SnSiGe₂ in Amm2, no. 38 by MS1 → volume of the conventional unit cell 398.5 Å³, number of formula units Z 4